Compound	Space group	Method	Result
PbGe5C2	No. 25	PET-OMAD-S (machine-learned potential)	unit cell volume (Z = 1) 148.2 Å³
chalcopyrite MgSiN2	-	DFT-HSE06	unit cell volume 168.5 Å³; number of formula units Z 4
Ti3CN2	No. 65	DFT-r2SCAN	unit cell volume 233.3 Å³; number of formula units Z 4
SiTeS4	P2/m	rev-vdW-DF2	unit cell volume 130.0 Å³; number of atoms in the cell 6; volume per atom 21.67 Å³
vanadium nickel silicide V2Ni12Si7	No. 147	MACE-MPA-0 (machine-learned potential)	unit cell volume 247.1 Å³; number of formula units Z 1; volume per atom 11.77 Å³
yttrium zinc nickel selenide Y2ZnNiSe5	No. 194	r2SCAN+rVV10	unit cell volume (Z = 2) 415.1 Å³; volume per atom 23.06 Å³
intermetallic Sc3HfAl8	No. 156	DFT-r2SCAN	unit cell volume (12 atoms) 212.5 Å³; volume per atom 17.71 Å³
Ta4Nb4C5P3	No. 8	DFT-PBEsol	unit cell volume 417.8 Å³; number of atoms in the cell 32
Sc4GaN5	R-3m	MACE-MPA-0 (machine-learned potential)	unit cell volume (hexagonal axes) 333.1 Å³; number of formula units Z 3; volume per atom 11.10 Å³
SnZrO3	Pm-3m	DFT-PBE	unit cell volume 72.72 Å³; number of formula units Z 1
TaSn2	I4/mcm	PET-OMat-S (machine-learned potential)	unit cell volume (Z = 4) 274.3 Å³; volume per atom 22.86 Å³
intermetallic Sr2Cu6GaAl	No. 166	DFT-r2SCAN	unit cell volume (hexagonal axes) 572.4 Å³; number of formula units Z 3
Na2SbAs4P	No. 82	r2SCAN+rVV10	unit cell volume 417.9 Å³; number of atoms in the cell 16; volume per atom 26.12 Å³
GaSbO4	No. 65	DFT-r2SCAN	unit cell volume 129.8 Å³; number of formula units Z 2
platinum indium fluoride PtInF6	No. 12	r2SCAN+D3(BJ)	unit cell volume 225.0 Å³; number of atoms in the cell 16
Sc3IrGe2	Pnma	DFT-r2SCAN	unit cell volume (Z = 4) 464.9 Å³; volume per atom 19.37 Å³
SrSF	No. 12	PET-MAD-S 1.6 (machine-learned potential)	unit cell volume (Z = 4) 237.2 Å³; volume per atom 19.77 Å³
Mn2Al3	I4/mmm	N12	unit cell volume (Z = 2) 124.2 Å³
Sr2TeI2	No. 12	HSE06+D3	unit cell volume (Z = 2) 429.4 Å³
TaFeIrAl	F-43m	revTPSS	unit cell volume (Z = 4) 224.0 Å³
intermetallic CoPtCu6	No. 187	HISS	unit cell volume (Z = 1) 100.5 Å³
intermetallic Mg4AuGa3	No. 123	DFT-r2SCAN	unit cell volume (Z = 1) 145.9 Å³
D023-VAl3	No. 139	DFT-r2SCAN	unit cell volume (16 atoms) 231.8 Å³
lanthanum cobalt hydride LaCo2H6	No. 65	DFT-r2SCAN	unit cell volume 153.7 Å³; number of formula units Z 2